First-principles data

PBEsol gives Cd3Zn2S5 (space group I-4m2) a cell volume of 447.4 Å³ and a number of atoms in the cell of 20. HSE06 gives Hf1 N4 Sc3 Ti1 (space group C2/m) a cell volume of 443.0 Å³ and a number of formula units Z of 4. r2SCAN predicts that P2 Ru2 Sm1 (space group I4/mmm) has a cell volume (10 atoms) of 159.9 Å³. revPBE gives SnF4 (space group I4/mmm) (remark: it relaxed far from the starting structure) a cell volume of 210.0 Å³ and a number of atoms in the cell of 10. optB86b-vdW predicts that Li3 Zn1 (space group P6̄m2) has a cell volume (4 atoms) of 69.62 Å³. RPBE predicts that paraelectric antimony sulphoiodide (space group Pnma) (remark: it relaxed far from the starting structure) has a cell volume (12 atoms) of 583.1 Å³. r2SCAN gives Ca4 F1 Sn2 (space group I4/mmm) a cell volume (Z = 2) of 384.4 Å³ and a volume per atom of 27.46 Å³. PBE predicts that MgCdTe2 (space group P-4m2) has a cell volume of 141.3 Å³ and a number of formula units Z of 1. r²SCAN+rVV10 gives chalcopyrite copper aluminum selenide (space group I4̄2d) a cell volume of 341.8 Å³, a number of formula units Z of 4 and a volume per atom of 21.36 Å³. PET-MAD-S 1.6 (machine-learned potential) gives Ag3 Al1 In2 Zr6 (space group Cmmm) a cell volume of 488.3 Å³ and a number of formula units Z of 2. PET-OMat-S (machine-learned potential) predicts that ordered Sr₀.₈Ca₀.₂Te (space group I4/mmm) has a cell volume (20 atoms) of 740.6 Å³. r2SCAN predicts that YRuPO (space group P4/nmm) has a cell volume of 124.7 Å³ and a number of formula units Z of 2. r²SCAN+rVV10+SOC predicts that Cd1 Mg3 (space group Pm3̄m) has a cell volume of 85.48 Å³ and a number of formula units Z of 1. r2SCAN gives AgSbO₃ (silver metaantimonate) (space group Im3̄) a cell volume of 478.8 Å³, a number of atoms in the cell of 40 and a volume per atom of 11.97 Å³. vdW-DF3-opt2 predicts that As1 Sc3 Te2 (space group R3̄m) has a cell volume (hexagonal axes) of 418.1 Å³, a number of atoms in the cell of 18 and a volume per atom of 23.23 Å³. r2SCAN gives B2 Co2 Ta1 (space group Cmc2₁) a cell volume (Z = 4) of 190.6 Å³. r2SCAN predicts that Ba2 Ca2 Li1 Zn1 (space group Amm2) has a cell volume (12 atoms) of 493.2 Å³ and a volume per atom of 41.10 Å³. r²SCAN+U+rVV10 gives KBiMnBr6 (space group P-31c) a cell volume (Z = 2) of 613.6 Å³. r²SCAN+rVV10 gives S5 Te1 W3 (space group Cm) a cell volume of 702.7 Å³, a number of formula units Z of 4 and a volume per atom of 19.52 Å³. vdW-DF-cx predicts that FeGa3 (space group P42/mnm) has a cell volume of 249.1 Å³, a number of atoms in the cell of 16 and a volume per atom of 15.57 Å³. r2SCAN predicts that Ge5 Y2 (space group Pmmn) has a cell volume of 294.3 Å³, a number of formula units Z of 2 and a volume per atom of 21.02 Å³. r2SCAN gives Mg1 Mn1 Rh2 (space group P4/mmm) a cell volume (Z = 1) of 56.76 Å³. r2SCAN gives YbBeO2 (space group P21/c) a cell volume (Z = 4) of 182.9 Å³. PBE predicts that Cd1 Na4 Tl3 (space group P4̄m2) has a cell volume of 218.7 Å³, a number of atoms in the cell of 8 and a volume per atom of 27.34 Å³. PET-OMAD-S (machine-learned potential) gives L12 LuGa₃ a cell volume (4 atoms) of 71.32 Å³. r2SCAN predicts that In1 Pd1 (space group Pm3̄m) has a cell volume (Z = 1) of 35.00 Å³. HISS gives L11 PtPd a cell volume (hexagonal axes, 6 atoms) of 89.11 Å³. SevenNet-l3i5 (machine-learned potential) predicts that ZrGe3O8 (space group P2) has a cell volume of 124.2 Å³ and a number of formula units Z of 1. LAK gives Pd2Ni2GeSi (space group P4mm) a cell volume of 82.28 Å³ and a number of formula units Z of 1. r²SCAN+D3(BJ) gives I6 Na1 Ta1 (space group C2/m) a cell volume (16 atoms) of 622.2 Å³. optB86b-vdW predicts that Ba1 Mg1 Pd1 Sr1 (space group R3m) has a cell volume (hexagonal axes, Z = 3) of 439.9 Å³. PET-OMat-S (machine-learned potential) predicts that Mn2 Mo1 Si1 (space group Fm3̄m) has a cell volume of 193.1 Å³ and a number of atoms in the cell of 16.